Sc4Ni3Ir (Pmmm)
functional: r2SCAN
unit cell volume (8 atoms): 127.1 Å³

NiBaO2 (P3_121)
functional: PBEsol
cell volume V: 189.4 Å³
number of formula units Z: 3

cubic TiCaO3 (Pm-3m)
functional: PBE
conventional cell volume (Z = 1): 58.85 Å³

Nb2Hf4O13 (P-1)
functional: PBE
unit cell volume (Z = 1): 311.6 Å³

TcV8 (R-3)
functional: r2SCAN
unit cell volume (hexagonal axes): 360.7 Å³
number of atoms in the cell: 27
volume per atom: 13.36 Å³

half-Heusler FeTaSb
functional: PBEsol
cell volume: 204.2 Å³
number of atoms in the cell: 12

Bi2LaAs (C2/m)
functional: LDA
unit cell volume: 215.9 Å³
number of atoms in the cell: 8

Al2Hg4Y3 (C2/m)
functional: HISS
volume of the conventional unit cell: 413.7 Å³
number of formula units Z: 2

ZrTiO4 (Pmc21)
functional: HSE06
unit-cell volume: 155.2 Å³
number of atoms in the cell: 12

VLiB4 (P6/mmm)
functional: r2SCAN
unit cell volume (Z = 1): 50.70 Å³
volume per atom: 8.450 Å³

Ag7InO4 (C2/m)
functional: PBE
unit cell volume: 463.3 Å³
number of atoms in the cell: 24
volume per atom: 19.31 Å³

AlCoFe (Cmmm)
functional: r2SCAN
unit-cell volume (Z = 4): 141.4 Å³

Pd4InSb3 (Imm2)
functional: HSE06
conventional cell volume: 322.6 Å³
number of formula units Z: 2

Hf3Si2 (P4/mbm)
functional: PBEsol
cell volume V (Z = 2): 175.6 Å³

Tl2GeTe3 (P21/c)
functional: r2SCAN+rVV10
conventional cell volume: 777.4 Å³
number of atoms in the cell: 24

Ga3Co4Ge (R-3m)
functional: PBEsol
cell volume (hexagonal axes, 24 atoms): 277.0 Å³

Sn3GeSi2 (I-4m2)
functional: PET-OMat-S (machine-learned potential)
unit-cell volume: 343.9 Å³
number of formula units Z: 2

AlPt4La2Si3 (P-4m2)
functional: r2SCAN
cell volume V (Z = 1): 185.4 Å³

PdNi2Zr2 (P4/mbm)
functional: r2SCAN
unit cell volume (Z = 2): 158.9 Å³

WHfO4 (P-421m)
functional: PBE
conventional cell volume (Z = 2): 145.9 Å³

Ge3Si (P-6m2)
functional: PBEsol
unit cell volume: 177.3 Å³
number of atoms in the cell: 8

Hf2Zr2Tl2C3 (P-3m1)
functional: r2SCAN
cell volume V: 150.8 Å³
number of formula units Z: 1

Li3BP2O8 (P-1)
functional: r2SCAN
cell volume V: 278.9 Å³
number of atoms in the cell: 28
volume per atom: 9.960 Å³

Ba2LuWO6 (C2/m)
functional: r2SCAN
conventional cell volume: 288.4 Å³
number of formula units Z: 2